At the r2SCAN meta-GGA level, CaCO3 in P-1 shows a volume of the conventional unit cell of 119.9 Å³, a number of atoms in the cell of 10 and a volume per atom of 11.99 Å³.

At the r2SCAN+U+rVV10 level, Mn$_{2}$FeCl$_{6}$ in Pbcn, no. 60 shows a unit-cell volume (36 atoms) of 769.3 Å³.

According to r2SCAN meta-GGA, iron(III) sulfide (Fe$_{2}$S$_{3}$) in P$\bar{4}$, no. 81 has a unit cell volume of 447.4 Å³ and a number of formula units Z of 4.

At the DFT (PBEsol) level, Na2TeBr3Cl3 in Cm shows a unit cell volume of 543.3 Å³ and a number of formula units Z of 2.

At the DFT-LDA level, ZrTaNbN$_{3}$ in C2/c, no. 15 shows a volume of the conventional unit cell of 259.4 Å³, a number of atoms in the cell of 24 and a volume per atom of 10.81 Å³.

At the r2SCAN meta-GGA level, K$_{2}$MgMo$_{3}$O$_{8}$ in R3m, no. 160 shows a volume of the conventional unit cell (hexagonal axes) of 575.8 Å³ and a number of atoms in the cell of 42.

At the PET-OMat-S (machine-learned potential) level, Cd$_{8}$MgSnS$_{2}$Te$_{4}$Se$_{4}$ in P2/m, no. 10 shows a unit cell volume (20 atoms) of 509.6 Å³ and a volume per atom of 25.48 Å³.

At the PET-OMat-S (machine-learned potential) level, rutile zinc fluoride shows a unit cell volume (Z = 2) of 73.36 Å³ and a volume per atom of 12.23 Å³.